First-principles data

When M-O4TaYb is calculated with r²SCAN, the total spin moment per formula unit is 1.00 μB. When Ac2I2Sn [R-3m, #166] is calculated with r²SCAN, the net moment is 0.00 μB/formula unit. When PdPt17S36 [P2/m, #10] is calculated with HSE06+D3, the magnetic moment is 0.00 μB per formula unit. When Cs2O6Ti3 [P-1, #2] is calculated with r²SCAN, the total magnetic moment is 0.00 μB/formula unit. We ran r²SCAN on Ba2GeS4 [Pnma, #62] and found that its total magnetic moment is 0.00 μB per formula unit. We ran r²SCAN on CoNSr [P42/mmc, #131] and found that its total spin moment is 0.00 μB/formula unit. We ran r²SCAN on CoFe3Ni2 [Cmmm, #65] and found that its total spin moment per formula unit is 12.08 μB. When Co2MgMn [P4/mmm, #123] is calculated with DFT-LDA (remark: another spin order may be lower), the magnetic moment is 3.41 μB per formula unit. We ran GGA-PBEsol on AgIn2 [P-3m1, #164] and found that its total spin moment is 0.00 μB per formula unit. We ran r²SCAN on CsF6LuRb2 [Fm-3m, #225] and found that its magnetic moment is 0.00 μB per formula unit. We ran r²SCAN on B6Ta5 [Cmmm, #65] and found that its total magnetic moment per formula unit is 0.00 μB. We ran r2SCAN+rVV10 on F10Mn3O2Rb4Zr [P4/mmm, #123] and found that its total magnetic moment is 0.00 μB per formula unit.